MgO(100) deposited on InN(11-20); r2SCAN+rVV10; work of separation (WoS) 0.86 J/m^2; minimum distance across the interface 2.25 angstrom; interfacial dipole -0.59 eV
hexagonal Co(0001) deposited on Mg3Sb2(10-11); r2SCAN+rVV10 (remark: this method failed a lab check: work of separation); work of interfacial separation 1.62 J/m^2
Pm-3m YZn(100) on R-3m NaHoS2(10-14); r2SCAN+rVV10 (remark: this method failed a lab check: work of separation); work of interfacial separation 1.07 J/m^2
CaBr2(110) deposited on Cu2CdSiS4(110); r2SCAN+rVV10; work of interfacial separation 0.24 J/m^2; minimum interfacial distance 2.68 angstrom; interfacial dipole 0.51 eV
TiN(100) deposited on NbIr(101); r2SCAN+rVV10; work of interfacial separation 2.99 J/m^2; minimum interfacial distance 2.24 angstrom; Φ(TiN) − Φ(NbIr) -1.57 eV
PtSn(10-10) deposited on hexagonal La(0001); r2SCAN+rVV10; work of interfacial separation 2.65 J/m^2; minimum interfacial distance 3.02 angstrom; Φ(PtSn) − Φ(La) 1.13 eV
I4/mcm W5Si3(101) on Pbcn BiVO4(010); r2SCAN+rVV10 (remark: this method failed a lab check: work of separation); work of interfacial separation 1.82 J/m^2
OsSb2(110) deposited on ZrS3(001); r2SCAN+rVV10; work of interfacial separation 0.321 J/m^2; minimum interfacial distance 3.25 angstrom; interfacial dipole -0.561 eV
cubic BN(110) deposited on trigonal Si3N4(10-10); r2SCAN+rVV10; work of interfacial separation 1.62 J/m^2; minimum interfacial distance 1.47 angstrom; interfacial dipole -0.76 eV
P-3m1 La2O2S(0001) on P-3m1 CaMg2N2(10-11), fit 4; r2SCAN+rVV10; work of interfacial separation 1.01 J/m^2; minimum interfacial distance 1.97 angstrom; interfacial dipole -0.0217 eV
Fm-3m ScAs(100) on P-6m2 MoC(10-10); r2SCAN+rVV10; work of interfacial separation 1.97 J/m^2; minimum interfacial distance 2.01 angstrom; Φ(ScAs) − Φ(MoC) -1.04 eV
Ta3AlC2(0001) deposited on AlGaN2(010) [wurtzite (10-10)]; r2SCAN+rVV10 (remark: this method failed a lab check: work of separation); work of interfacial separation 3.86 J/m^2